We ran GGA-PBEsol on rhombohedral GePbCSn (space group R3m) and found that its volume of the conventional unit cell (hexagonal axes) is 280.3 Å³ and its number of atoms in the cell is 12.